DFT results

Experiment gives unstrained BP (cubic, F-43m) a density of 2.97 g/cm³ (theoretical density).
Q: What does PBEsol give for c-boron phosphide (ε$_{biax}$ = -2.4% in the (001) plane)?
A: The density is 3.114 g/cm³, the mean distance to the nearest neighbour is 1.935 Å, the shortest distance from B to its first shell of neighbours is 1.935 Å, the longest distance from B to its first shell of neighbours is 1.935 Å and the strain normal to the (001) plane is 1.132 %.

Task: estimate the r²SCAN result for orthorhombic Li$_2$As (No. 62).
Answer: density 3.20 g/cm³, energy above competing phases 17 meV/atom, cohesive energy 2.73 eV/atom and states at Fermi level 0.19 per eV per atom

Q: What does r²SCAN give for hexagonal Pt$_3$Cr (No. 194)?
A: The density is 17.72 g/cm³, the energy above competing phases is 70 meV/atom, the cohesive energy is 5.40 eV/atom and the states at Fermi level is 1.40 per eV per atom.

Q: What does r2SCAN+rVV10 give for rhombohedral KSbSe$_2$ (No. 166)?
A: The density is 4.59 g/cm³, the energy above competing phases is 26 meV/atom and the cohesive energy is 3.07 eV/atom.

Task: estimate the r²SCAN result for tetragonal Ga$_2$ZnMn$_4$Zr (No. 141).
Answer: density 7.11 g/cm³, cohesive energy 3.41 eV/atom and states at Fermi level 0.58 per eV per atom

Q: What does LDA give for tetragonal Rh$_2$KP$_2$ (No. 139)?
A: The density is 5.46 g/cm³ and the states at Fermi level is 0.27 per eV per atom.

Task: estimate the r2SCAN+rVV10 result for hexagonal AuLaSb (No. 194).
Answer: density 9.51 g/cm³, cohesive energy 4.72 eV/atom and states at Fermi level 0.04 per eV per atom

Q: What does r2SCAN+rVV10 give for orthorhombic Au$_2$Rb (No. 51)?
A: The density is 9.79 g/cm³, the cohesive energy is 3.00 eV/atom and the states at Fermi level is 0.29 per eV per atom.

As measured, KF (Fm-3m) has a density of 2.52 g/cm³ (rock salt, measured specific gravity) and a cohesive energy of 175.8 kcal/mol.
Task: estimate the r²SCAN result for rock salt potassium fluoride.
Answer: density 2.57 g/cm³, energy above competing phases -549 meV/atom and cohesive energy 3.79 eV/atom

Q: What does r2SCAN+U give for monoclinic CrMnK$_2$O$_4$ (No. 7)?
A: The density is 3.17 g/cm³.

Task: estimate the PBE result for orthorhombic AuBa$_2$Ge (No. 51).
Answer: density 6.62 g/cm³, energy above competing phases 40 meV/atom, cohesive energy 3.28 eV/atom and states at Fermi level 0.59 per eV per atom

Task: estimate the r²SCAN result for RbAc2CuTeSe3 (R3m).
Answer: density 6.01 g/cm³, energy above competing phases 78 meV/atom and cohesive energy 4.39 eV/atom

Q: What does r2SCAN+U give for Sr2FeWO6 (I4)?
A: The density is 6.74 g/cm³ and the energy above competing phases is 44 meV/atom.

Q: What does r²SCAN give for rhombohedral Cu$_4$Mg$_4$Sm$_3$La$_{13}$ (No. 160)?
A: The density is 5.80 g/cm³ and the states at Fermi level is 1.14 per eV per atom.

Q: What does r2SCAN+rVV10 give for cubic YKCs$_2$Cl$_6$ (No. 225)?
A: The density is 2.97 g/cm³, the energy above competing phases is 12 meV/atom and the cohesive energy is 4.01 eV/atom.

Task: estimate the r²SCAN result for monoclinic Bi$_2$ZnMgBa (No. 10).
Answer: density 6.56 g/cm³, energy above competing phases 35 meV/atom and cohesive energy 2.58 eV/atom